compound & symmetry & method & unit cell volume [Å³] & number of atoms in the cell \\
\hline
SrCuOF & P4/nmm & PBE & 112.0 & 8 \\